NiV2O6 (space group C2/c) / r2SCAN+U / average Ni vibrational frequency ω<sub>av</sub> 200 cm⁻¹ / average V vibrational frequency ω<sub>av</sub> 405 cm⁻¹ / average O vibrational frequency ω<sub>av</sub> 435 cm⁻¹
Zr2InC MAX phase (space group P63/mmc) / r2SCAN with the coupling to phonons / Sommerfeld constant from r2SCAN with any spin-orbit coupling correction included 2.89 mJ/(mol K²)
C11H11CdNO5 (space group P-1, triclinic) / r2SCAN+rVV10 shifted to the HSE06 gap / refractive index in the long-wavelength limit 1.70 / ε<sub>∞</sub> 2.89 / refractive index at 589 nm 1.74 / long-wavelength refractive-index anisotropy 0.203 / double refraction for 589 nm light 0.231 / Abbe number V<sub>d</sub> 25
K<sub>4</sub>SnBr<sub>6</sub> (space group R-3c, no. 167) / r2SCAN+rVV10 / average Bader charge of K 0.85 e / average Bader charge of Sn 1.14 e / average Bader charge of Br -0.76 e
Na3Mn2SbS6 (space group C2/m) / r2SCAN shifted to the HSE06 gap / refractive index in the long-wavelength limit 2.58 / ε<sub>∞</sub> 6.68 / refractive index at 589 nm 1.98 / long-wavelength refractive-index anisotropy 0.410 / double refraction for 589 nm light 0.465 / energy at which direct absorption first reaches 1 per micrometre 1.28 eV
La<sub>2</sub>RhPdAu (space group P2<sub>1</sub>/m, no. 11) / r²SCAN / DOS at the Fermi level (SOC included) 0.70 per eV per atom
GaN, B<sub>Ga</sub>-C<sub>Ga</sub> complex / HSE06 / binding energy of the complex (energy released on pairing) for B<sub>Ga</sub><sup>0</sup> + C<sub>Ga</sub><sup>2+</sup> -> (B<sub>Ga</sub>–C<sub>Ga</sub>)<sup>2+</sup> 1.04 eV / binding energy of the complex (energy released on pairing) for B<sub>Ga</sub><sup>0</sup> + C<sub>Ga</sub><sup>+</sup> -> (B<sub>Ga</sub>–C<sub>Ga</sub>)<sup>+</sup> 0.61 eV
La<sub>3</sub>Pd<sub>2</sub>Zn<sub>2</sub>Ge<sub>4</sub> (space group Immm, no. 71) / r²SCAN / plasma frequency 2.62 eV / RMS Fermi velocity 3.61 ×10⁵ m/s / λ × ρ<sub>0</sub> 29.3 ×10⁻¹⁶ Ω m² / minimum unscreened plasma frequency 1.71 eV / maximum plasma frequency 2.99 eV / resistivity scaling figure of merit ρλ for the best axis 19.3 ×10⁻¹⁶ Ω m²
R-3m CuAlO2(01-12) on I-42d ZnCN2(110) / r2SCAN+rVV10 / ideal work of separation (W<sub>sep</sub>) 1.02 J m⁻² / minimum interfacial distance 2.08 Å / interfacial dipole energy -0.438 eV
Zr<sub>4</sub>RhCu (space group Cmmm, no. 65) / r²SCAN / reflectivity at 450 nm 59 % / reflectivity at 550 nm 61 % / reflectivity at 633 nm 63 % / reflectivity at 650 nm 63 %
GaAl<sub>5</sub> (space group P-3m1, no. 164) / HSE06 (remark: doubtful: it includes the strain energy of another functional's geometry) / E<sub>f</sub> 0.02 eV atom⁻¹
SrLaCuTe<sub>2</sub>Se (space group Cmcm, no. 63) / r2SCAN and r2SCAN+rVV10 / total (electronic + ionic) dielectric constant 15.2
Mo4S3SeTe4 (space group P3m1), +1.6% biaxial strain in the (0001) plane / r2SCAN+rVV10 / volume 22.4 Å3/atom
K2TlCuCl5 (space group P4/mmm, no. 123) / r2SCAN+U+rVV10 / E<sub>f</sub> -1.48 eV atom⁻¹
SrCaZnP<sub>2</sub> (space group Cmc2<sub>1</sub>, no. 36) / r2SCAN + SOC / magnitude of the valence-band spin splitting 0.00 meV / magnitude of the conduction-band spin splitting 5 meV
Li<sub>4</sub>As<sub>2</sub>O<sub>7</sub> (space group P-1, no. 2), calculated at 600 K / r²SCAN / frequency ω at which the normalized cumulative κ<sub>L</sub> reaches 50% 53 cm⁻¹ / frequency ω at which the normalized cumulative κ<sub>L</sub> reaches 90% 230 cm⁻¹
Ca2Pt2Ga (space group Immm) / r²SCAN / EFG tensor eigenvalue V<sub>zz</sub> for Ca -2.61 ×10²¹ V/m² / quadrupole asymmetry parameter for calcium 0.54 / Ca quadrupolar coupling magnitude 2.58 MHz / highest zero-field quadrupole resonance frequency of the Ca nuclei 0.535 MHz / EFG tensor eigenvalue V<sub>zz</sub> for Ga 11.5 ×10²¹ V/m² / quadrupole asymmetry parameter for gallium 0.40
Cd<sub>2</sub>AuZn<sub>3</sub> (space group R-3m, no. 166), ε<sub>biax</sub> = -1% in the (0001) plane / vdW-DF / calculated bandgap 0.00 eV
KCaCrCl6 (space group P-31c) / r2SCAN + SOC / MAE density -0.0031 MJ/m³ / MAE -0.0048 meV per magnetic atom / spin magnetisation 0.14 T
ErOsB<sub>4</sub> (space group Pbam, no. 55) / r²SCAN / 400–700 nm absorption cross section per volume of a sphere in water in the small-particle limit 11 μm²/μm³ / 700–1350 nm absorption cross section per volume of a sphere in water in the small-particle limit 6.8 μm²/μm³
Ni<sub>7</sub>Pt<sub>5</sub> (space group C2/m, no. 12) / r²SCAN / plasma frequency 4.83 eV / RMS Fermi velocity 3.78 ×10⁵ m/s / λ × ρ<sub>0</sub> 9.59 ×10⁻¹⁶ Ω m² / minimum unscreened plasma frequency 4.31 eV / maximum plasma frequency 5.49 eV / resistivity scaling figure of merit ρλ for the best axis 7.84 ×10⁻¹⁶ Ω m²
Ba<sub>2</sub>AgZn<sub>5</sub> (space group Cmcm, no. 63) / r²SCAN / hyperbolic window width 0.00 eV / average interband ε₂ between 800 and 2500 nm 53
C<sub>18</sub>H<sub>17</sub>BrO<sub>4</sub> (space group P-1, no. 2) / r2SCAN+rVV10 / electron effective mass m<sub>n</sub>* (density of states) 4.4 mₑ / conduction band effective density of states N<sub>c</sub> at 300 K 2.3e+20 cm^-3 / energy separation to the next conduction band 0.02 eV / hole eff. mass 13 mₑ / m<sub>h</sub>* (DOS) 9.8 mₑ / valence-band effective DOS at 300 K 7.7e+20 cm^-3
NiPtGa<sub>6</sub> (space group C2/m, no. 12) / r²SCAN / density of states at the Fermi level 0.35 per eV per atom
Mn<sub>2</sub>Ta<sub>2</sub>CSi<sub>2</sub> (space group I4/mmm, no. 139) / HSE06 (remark: doubtful) / G<sub>H</sub> 103.4 GPa / VRH-averaged elastic modulus E 254.7 GPa / elastic stiffness constant C<sub>11</sub> 347.9 GPa / elastic stiffness constant C<sub>12</sub> 82.77 GPa / elastic stiffness constant C<sub>13</sub> 38.27 GPa / elastic stiffness constant C<sub>33</sub> 409.7 GPa
HfMn<sub>8</sub>Al<sub>3</sub> (space group P3m1, no. 156) / r²SCAN / DOS at the Fermi level (SOC included) 0.69 per eV per atom / cohesive energy with SOC 3.66 eV atom⁻¹
BaCN<sub>2</sub> (space group R-3c, no. 167), (10-10) face, top layer N, then Ba / r²SCAN / surface energy γ 0.25 J m⁻²
WC(10-11) on top of MgB<sub>4</sub>(100) / r2SCAN+rVV10 (remark: this method failed a lab check: work of separation) / ideal work of separation (W<sub>sep</sub>) 3.42 J m⁻²
ScCu<sub>2</sub>YO<sub>4</sub> (space group P-3m1, no. 164) / DD-RSH-CAM / calculated bandgap 4.80 eV
WAu5 (space group Cmmm), on the lattice of WIr5 / PET-OMAD-S (machine-learned potential) / lowest zone-center optical phonon frequency (negative if imaginary) 116.4 cm⁻¹
CrMn<sub>2</sub>Ru (space group Fm-3m, no. 225) / MACE-MPA-0 (machine-learned potential) / lowest zone-center optical phonon frequency (negative if imaginary) 181.6 cm⁻¹
UOsB<sub>4</sub> (space group Cmmm, no. 65) / r²SCAN / ρλ product along the least favorable axis 26.7 ×10⁻¹⁶ Ω m²